DFT results

r2SCAN+D3(BJ) gives chalcopyrite ZnSnN$_2$ a unit cell volume (16 atoms) of 213.4 Å³.

r2SCAN+rVV10 gives CdCoTe2 (Pmc21) a cell volume of 240.3 Å³ and a number of atoms in the cell of 8.